Calculated properties

| formula | space group | functional | calculated Eg (one spin channel) [eV] |
|---|---|---|---|
| NaPtO3 | R-3, rhombohedral | HSE | 3.77 |
| Na4Mn3ZrSe8 | R-3m, rhombohedral | HSE | 2.18 |
| Ce6TaO12 | R-3, rhombohedral | HSE | 5.62 |
| NaPb2MnCl8 | P2/m, monoclinic | HSE | 4.32 |
| PuZnPN | R-3m, rhombohedral | HSE | 1.72 |